{"formula": "anatase titania", "case": "H diffusing interstitially, 1+ charge state", "xc": "r²SCAN", "remark": "this method missed its lab check", "energy barrier for diffusion within the (0 0 1) plane [eV]": 0.50}
{"formula": "USi2", "sg": "P6/mmm", "xc": "PBEsol+SOC", "computed Eg [eV]": 0.0}
{"formula": "SnAg2BaSe2S2", "sg": "C2, no. 5", "xc": "r²SCAN", "refractive index n for polarisation along θ = 51° from z, φ = 0° from x": 2.431, "refractive index for polarisation parallel to the b-axis": 2.607, "n (E ∥ c)": 2.695}
{"formula": "C5H12ClN", "sg": "P21/c, no. 14", "xc": "r²SCAN+rVV10", "heat of formation [eV/atom]": -0.2}
{"formula": "Pb2HgO2Cl2", "sg": "C2/m", "case": "(110) surface, 11.0 Å film", "xc": "GGA-PBEsol", "E_surf [J/m^2]": 0.3}
{"formula": "LiTlSrF6", "sg": "P312", "xc": "r²SCAN", "heat of formation [eV/atom]": -3.0}
{"formula": "AgBiMgCl6", "sg": "P-31c", "xc": "r²SCAN+rVV10", "occupied Cl 3p band centre relative to the VBM [eV]": -2.45}
{"formula": "BiCoZr(100) surface", "sg": "F-43m, no. 216", "case": "without spin polarization", "xc": "r²SCAN+rVV10", "E_surf [J/m^2]": 2.0}
{"formula": "MgTi2O10P2", "sg": "P21/c, no. 14", "xc": "r²SCAN", "strongest IR peak position [cm⁻¹]": 697, "highest infrared intensity among the vibrational modes [km/mol]": 3605, "total IR intensity [km/mol]": 19455, "highest longitudinal-optic (LO) polar mode frequency [cm⁻¹]": 1219}
{"formula": "Hg2Au2Ba3As4", "sg": "P-3m1, no. 164", "xc": "MACE-MPA-0 (machine-learned potential)", "heat of formation [eV/atom]": -0.7}
{"formula": "strontium zirconium selenide (SrZrSe3)", "sg": "Pnma, no. 62", "xc": "r²SCAN+rVV10", "NN Zr–Se separation [Å]": 2.58, "NN Sr–Se separation [Å]": 3.18}
{"formula": "MgIn on GaN(0001)", "xc": "r²SCAN", "energy per unit interface area [J/m^2]": 1.24}